In2 K3 P3 [Cmcm]; r2SCAN+rVV10; C44 11.4 GPa; C55 8.7 GPa; C66 8.7 GPa
Cr1 In2 O6 V1 [R3]; r2SCAN+U and HSE06; C11 329 GPa; C12 182 GPa; C13 132 GPa; C33 245 GPa; C44 63.6 GPa; C14 16.1 GPa
YCu2ScTe4 [P2/m]; r2SCAN+rVV10; C11 83.4 GPa; C12 30.2 GPa; C13 31.5 GPa; C22 99.7 GPa; C23 31.6 GPa; C33 83.2 GPa
Ga4 Ni3 Y1 [P4/mmm]; r2SCAN; C11 180 GPa; C12 73.1 GPa; C13 106 GPa; C33 161 GPa; C44 45.2 GPa; C66 32.7 GPa
F6 Tl2 U1 [Immm]; r2SCAN+U; C11 89.6 GPa; C12 34.0 GPa; C13 24.2 GPa; C22 58.2 GPa; C23 41.1 GPa; C33 48.2 GPa
Ba2 Cu5 S6 Y1 [C2/m]; r2SCAN; C44 29.4 GPa; C55 28.5 GPa; C66 42.8 GPa; C15 3.5 GPa; C25 -5.3 GPa; C35 19.8 GPa
B2 Ir2 Sm1 [Fddd]; r2SCAN; C11 235 GPa; C12 165 GPa; C13 212 GPa; C22 346 GPa; C23 138 GPa; C33 260 GPa
Ge1 N2 O1 Si1 [Cm]; r2SCAN; C11 218 GPa; C12 75.3 GPa; C13 28.3 GPa; C22 258 GPa; C23 47.0 GPa; C33 297 GPa
Al1 Ni3 Y1 Zn1 [P2/m]; r2SCAN; C44 63.8 GPa; C55 61.7 GPa; C66 68.2 GPa; C15 7.6 GPa; C25 -13.0 GPa; C35 -0.4 GPa
Mg1 Ni1 O6 Ti2 [R3]; r2SCAN+U; C11 347 GPa; C12 157 GPa; C13 108 GPa; C33 287 GPa; C44 88.3 GPa; C14 9.6 GPa
MnP4 [Cc]; r2SCAN; C44 97.7 GPa; C55 113 GPa; C66 172 GPa; C15 -18.3 GPa; C25 15.9 GPa; C35 -17.7 GPa
Fe2NbV3(PO4)6 [P1]; r2SCAN+U; C45 -3.0 GPa; C46 1.1 GPa; C56 -1.3 GPa
In3 Pt1 [Cmcm]; r2SCAN; C44 38.0 GPa; C55 59.3 GPa; C66 22.9 GPa
C8H34Al2N6O16P4 [P-1]; r2SCAN+rVV10; C24 13.3 GPa; C25 -5.2 GPa; C26 -6.0 GPa; C34 3.9 GPa; C35 -8.3 GPa; C36 -3.5 GPa
BaSrAl2 [Cmcm]; r2SCAN+rVV10 (remark: elastically unstable); C44 -2.0 GPa; C55 29.1 GPa; C66 8.2 GPa
RhI3 [C2/m]; r2SCAN+rVV10; C44 6.5 GPa; C55 7.6 GPa; C66 20.6 GPa; C15 -0.3 GPa; C25 -0.9 GPa; C35 -0.5 GPa
Cu1 Ni5 Pt4 [C2/m]; r2SCAN; C11 345 GPa; C12 180 GPa; C13 128 GPa; C22 306 GPa; C23 185 GPa; C33 343 GPa
Cu1 Pd2 Sn1 [Pmma]; r2SCAN; C11 170 GPa; C12 153 GPa; C13 138 GPa; C22 181 GPa; C23 130 GPa; C33 190 GPa
La4 N2 S1 Te2 [C2/m]; r2SCAN+rVV10; C11 94.6 GPa; C12 37.4 GPa; C13 27.4 GPa; C22 112 GPa; C23 40.1 GPa; C33 105 GPa
SrPd2Zn5 [Immm]; r2SCAN; C44 16.0 GPa; C55 20.0 GPa; C66 25.8 GPa
In3 Mg1 Sn4 [P4/mmm]; r2SCAN (remark: elastically unstable); C11 59.0 GPa; C12 41.8 GPa; C13 44.0 GPa; C33 44.8 GPa; C44 -1.1 GPa; C66 2.4 GPa
As4 Cr1 Mn3 [P2/m]; r2SCAN; C11 110 GPa; C12 32.3 GPa; C13 30.7 GPa; C22 124 GPa; C23 50.2 GPa; C33 124 GPa
As1 In3 Se4 Zn1 [P1]; r2SCAN+rVV10; C11 49.8 GPa; C12 30.1 GPa; C13 28.1 GPa; C22 68.7 GPa; C23 17.8 GPa; C33 66.0 GPa
Au1 Ca1 N1 Sr1 [Cmcm]; r2SCAN; C44 37.0 GPa; C55 35.7 GPa; C66 32.0 GPa
barium ferromolybdate [Immm]; r2SCAN+U (remark: elastically unstable); C11 254 GPa; C12 72.1 GPa; C13 95.4 GPa; C22 251 GPa; C23 98.4 GPa; C33 199 GPa
simple cubic polonium; r2SCAN+rVV10; C11 97.2 GPa; C12 30.5 GPa; C44 2.1 GPa
CuMg2(PO4)2 [P-1]; r2SCAN; C24 12.3 GPa; C25 9.6 GPa; C26 -13.2 GPa; C34 30.8 GPa; C35 16.5 GPa; C36 -4.2 GPa
ordered Sr0.5Ca0.5Cu2Al [P-6m2]; r2SCAN; C11 156 GPa; C12 48.5 GPa; C13 16.6 GPa; C33 93.2 GPa; C44 15.1 GPa
CrCoSi [Pnma]; r2SCAN; C44 141 GPa; C55 128 GPa; C66 152 GPa
ordered Ga0.125Al0.875N [Cm]; r2SCAN; C44 132 GPa; C55 119 GPa; C66 119 GPa; C15 -0.1 GPa; C25 -0.7 GPa; C35 0.5 GPa
Mn1 O7 Sb1 Y2 [Imma]; r2SCAN+U (remark: elastically unstable); C11 344 GPa; C12 116 GPa; C13 108 GPa; C22 319 GPa; C23 113 GPa; C33 317 GPa
Sn2 Y1 Zn1 [P4/mmm]; r2SCAN; C11 88.5 GPa; C12 60.3 GPa; C13 49.2 GPa; C33 103 GPa; C44 21.2 GPa; C66 35.9 GPa